## BiSb<sub>2</sub>Te<sub>4</sub> (space group R-3m)
r²SCAN, intrinsic part, bands filled at 300 K results
r2SCAN spin Hall conductivity with spin polarization parallel to the spin current: 13 ħ/e S/cm
r2SCAN SHC: 134 ħ/e S/cm

## PdPtH (space group P-6m2)
r²SCAN, intrinsic part, bands filled at 300 K results
r2SCAN spin Hall conductivity with spin polarization parallel to the spin current: 417 ħ/e S/cm
r2SCAN SHC: 1399 ħ/e S/cm